Computed values

Zr₂N₂O in I4/mmm was studied in rSCAN (remark: doubtful), where its hole effective mass mh* harmonically averaged over directions equals 0.754 m_0.
Within r2SCAN+D3(BJ)-ATM, C10H8Br2Cl2N2Pd in P-1 (at 2 GPa) (remark: doubtful) is found to have a hole effective mass mh* harmonically averaged over directions of 3.252 m_0.
Within DFT (r2SCAN), Tl2GeSe3 in P-1 is found to have a hole effective mass mh* harmonically averaged over directions of 0.674 m_0.
B-Nb₂O₅ was studied in GLLB-SC, where its hole effective mass mh* harmonically averaged over directions equals 3.934 m_0.
Within DFT (r2SCAN), C₂P₂O₆S₂ in C2/c (under 6 GPa) (remark: doubtful) is found to have a hole effective mass mh* harmonically averaged over directions of 0.979 m_0.
Within r2SCAN+rVV10, CaTl₂Se₂O₈ in R3̄m (remark: doubtful) is found to have a hole effective mass mh* harmonically averaged over directions of 1.921 m_0.
Within DFT (r2SCAN), Sn2Zn3Te2O3 in P1 is found to have a hole effective mass mh* harmonically averaged over directions of 0.344 m_0.
Al₃TaO₇ in C222₁ was studied in EV93 (remark: doubtful), where its hole effective mass mh* harmonically averaged over directions equals 2.069 m_0.
Within r2SCAN+D3(BJ), In2Si4O11 in P-1 (remark: doubtful) is found to have a hole effective mass mh* harmonically averaged over directions of 6.614 m_0.
C₃H₅NSe₂ in P1̄ was studied in r2SCAN+D4, where its hole effective mass mh* harmonically averaged over directions equals 1.551 m_0.